Calculated properties

compound & symmetry & theory & C$_{p}$ at 300 K (PBEsol) [J/(mol K)] \\
\hline
Pr$_{2}$MgAu$_{5}$Hg$_{2}$ & No. 166 & PBEsol, quasi-harmonic to first order, at constant pressure, with the electrons' part, if any & 259 \\
SnP$_{3}$ & No. 166 & PBEsol, quasi-harmonic to first order, at constant pressure, with the electrons' part, if any & 90.4 \\
C14 ZrAl$_{2}$ & No. 194 & PBEsol, quasi-harmonic to first order, at constant pressure, with the electrons' part, if any & 68.4 \\
orthorhombic MnMoB2 & Amm2 & PBEsol, quasi-harmonic to first order, at constant pressure, with the electrons' part, if any & 73.6 \\
ordered Sr$_{0.5}$Ca$_{0.5}$Tl$_{3}$ & No. 123 & PBEsol, quasi-harmonic to first order, at constant pressure, with the electrons' part, if any & 106.8 \\
Hf$_{5}$Si$_{3}$C & No. 193 & PBEsol, quasi-harmonic to first order, at constant pressure, with the electrons' part, if any & 203.4 \\
NaZnBi & No. 129 & PBEsol, quasi-harmonic to first order, at constant pressure & 76.5 \\
HoMg & No. 221 & PBEsol, quasi-harmonic to first order, at constant pressure & 50.2 \\
Ba2Pd4GaSn & Pmm2 & PBEsol, quasi-harmonic to first order, at constant pressure, with the electrons' part, if any & 199.2 \\
anti-NiAs-type RhB & - & PBEsol, quasi-harmonic to first order, at constant pressure, with the electrons' part, if any & 40.2 \\
La$_{2}$Rh$_{2}$In & No. 127 & PBEsol, quasi-harmonic to first order, at constant pressure, with the electrons' part, if any & 129.0 \\
TiMoC$_{2}$ & No. 194 & PBEsol, quasi-harmonic to first order, at constant pressure & 68.8 \\